{"compound": "Hf₅W", "space_group": "No. 123", "method": "DFT-PBEsol", "lowest optical phonon at the zone centre (negative if imaginary) [cm⁻¹]": 54.06}
{"compound": "Sc₂IrPd", "space_group": "No. 123", "method": "DFT (r2SCAN)", "mean Bader basin volume (Sc) [Å³]": 10.1, "mean Bader basin volume (Ir) [Å³]": 26.0, "mean Bader basin volume (Pd) [Å³]": 22.4}
{"compound": "VTiCN", "space_group": "I41md", "method": "SevenNet-l3i5 (machine-learned potential)", "lowest optical phonon at the zone centre (negative if imaginary) [cm⁻¹]": 110.3}
{"compound": "Mg₆ZnGa", "space_group": "No. 139", "method": "DFT (r2SCAN)", "calculated band gap [eV]": 0.00}
{"compound": "Ba₂BiF₈", "space_group": "No. 44", "method": "DFT (r2SCAN)", "vibrational free energy (50 K) [meV/atom]": 37, "vibrational free energy (100 K) [meV/atom]": 33, "vibrational free energy (200 K) [meV/atom]": 15, "vibrational free energy (298 K) [meV/atom]": -12, "vibrational free energy (600 K) [meV/atom]": -139, "vibrational free energy (1000 K) [meV/atom]": -366}
{"compound": "RbGeVSe₃", "space_group": "No. 11", "method": "r2SCAN+rVV10", "net magnetic moment [μB per atom]": 0.33}
{"compound": "Y₃GeS₂", "space_group": "No. 71", "method": "DFT (r2SCAN)", "field gradient Vzz (Ge) [×10²¹ V/m²]": 1.82, "field gradient's asymmetry (Ge)": 0.64, "quadrupole coupling size (Ge) [MHz]": 8.63, "highest NQR line (Ge) [MHz]": 1.39, "field gradient Vzz (S) [×10²¹ V/m²]": 0.67, "field gradient's asymmetry (S)": 0.20}
{"compound": "V₂MnBr₆", "space_group": "No. 12", "system": "free-standing 2D crystal, 2-layer", "method": "rVV10", "remark": "not the ground state", "cleavage energy [J/m²]": 0.29}
{"compound": "La₅Ir₂O₁₂", "space_group": "No. 12", "method": "DFT (r2SCAN)", "mean Bader charge (La) [e]": 2.16, "mean Bader charge (Ir) [e]": 1.87, "mean Bader charge (O) [e]": -1.21}
{"compound": "anti-ThCr2Si2-type La₂BiO₂", "system": "yttrium replacing bismuth, substituted fraction x = 1/5", "method": "hybrid DFT (HSE06)", "substitution energy [eV]": 1.82}
{"compound": "FeCoZnSi", "space_group": "Pmma", "system": "2 + 2 superlattice", "method": "PBEsol+DMFT", "largest lasting moment of a d shell in the paramagnet [μB]": 0.413, "largest instantaneous moment of a d shell [μB]": 1.660, "mass enhancement of the quasiparticles": 1.511}
{"compound": "Sr2PdZn", "space_group": "Amm2", "method": "r2SCAN+rVV10", "calculated band gap [eV]": 0.00}
{"compound": "a-Nb₀.₉₂La₀.₀₈O₂.₄₂", "method": "r2SCAN+rVV10", "remark": "a learned potential made the glass", "harmonic heat capacity (500 K) [J/(g K)]": 0.557, "harmonic heat capacity (600 K) [J/(g K)]": 0.577}
{"compound": "BaPd₂Se₄", "space_group": "No. 11", "method": "r2SCAN + spin-orbit coupling", "remark": "The undoped crystal's own electrons and holes change the coefficient by 10 μV/K or more up to 10¹⁸ per cm³ at 600 K and up to 10¹⁹ at 900 K, and the second set's often at heavier doping and lower temperature too. Those values, of which some even have their sign reversed, hang on the gap, and on giving electrons and holes the same relaxation time. r2SCAN usually makes a gap too narrow. HSE06 gives these bands a gap of 1.09 eV", "undoped conductivity over relaxation time (600 K) [×10¹⁸ per Ω m s]": 0.011, "undoped conductivity over relaxation time (900 K) [×10¹⁸ per Ω m s]": 0.17}
{"compound": "cubic InP (110) on monoclinic HgCdO₂ (111̄)", "method": "r2SCAN+rVV10", "work of separation [J/m²]": 1.09, "shortest distance across [Å]": 1.60, "interface dipole [eV]": 0.642}
{"compound": "CoInF₅", "space_group": "No. 15", "method": "r2SCAN+U shifted to the HSE06 gap", "refractive index at 589 nm (at 5° from c)": 1.52, "refractive index at 589 nm (along b)": 1.52, "refractive index at 589 nm (nearly perpendicular to the bc plane)": 1.54}
{"compound": "RbMnCl₃·2H₂O", "space_group": "No. 2", "method": "r2SCAN+U", "electrons per atom (filled shells, H 1s)": 0.4, "band centre from the valence band top (filled shells, H 1s) [eV]": -7.87, "electrons per atom (filled shells, Cl 3p)": 5.7, "band centre from the valence band top (filled shells, Cl 3p) [eV]": -1.96}
{"compound": "Th₂PCl₂", "space_group": "No. 164", "method": "r2SCAN+rVV10", "states at Fermi level with spin-orbit coupling [per eV per atom]": 0.32}
{"compound": "Sr₂SCl₂", "space_group": "No. 166", "method": "rVV10", "hole mass (harmonic mean over directions) [m_e]": 1.153, "shear modulus (Hill average) [GPa]": 12.72, "Young's modulus (Hill average) [GPa]": 32.53, "elastic constant C11 [GPa]": 60.41, "elastic constant C12 [GPa]": 18.13}
{"compound": "baddeleyite (ZrO₂)", "system": "defect pair of tantalum replacing zirconium and interstitial oxygen", "method": "DFT (r2SCAN)", "remark": "Ta_Zr–O_i(+1) is lower with its parts further apart", "transition level above valence band (+2/+1) [eV]": 0.34, "transition level above valence band (+1/-1) [eV]": 1.36}
{"compound": "SrCe5P6", "space_group": "C2/m", "method": "r2SCAN+rVV10", "magnetisation [T]": 0.15, "spin polarisation at Fermi level [%]": 95}
{"compound": "amorphous Ge10Se54Te36", "method": "r2SCAN+rVV10", "remark": "a learned potential made the glass", "density [g/cm³]": 4.872, "Young's modulus [GPa]": 15.635, "mean coordination": 2.317, "mean bond length [Å]": 2.539, "formation energy [eV/atom]": 0.011}
{"compound": "BaPdS₂", "space_group": "No. 63", "method": "r2SCAN + spin-orbit coupling", "remark": "The undoped crystal's own electrons and holes change the coefficient by 10 μV/K or more up to 10¹⁸ per cm³ at 300 K, up to 10¹⁹ at 600 K and up to 10²⁰ at 900 K, and the second set's often at heavier doping and lower temperature too. Those values, of which some even have their sign reversed, hang on the gap, and on giving electrons and holes the same relaxation time. r2SCAN usually makes a gap too narrow. HSE06 gives these bands a gap of 1.19 eV", "undoped Seebeck coefficient (c, 300 K) [μV/K]": 4, "undoped Seebeck coefficient (c, 600 K) [μV/K]": 11, "undoped Seebeck coefficient (c, 900 K) [μV/K]": -6}
{"compound": "quartz (SiO₂)", "space_group": "No. 154", "system": "defect pair of aluminum replacing silicon and magnesium replacing silicon", "method": "hybrid DFT (HSE06)", "remark": "the host may rearrange around Mg_Si(0)", "binding energy (positive if they attract) (Al_Si(-1) + Mg_Si(0) → Al_Si–Mg_Si(-1)) [eV]": 0.93}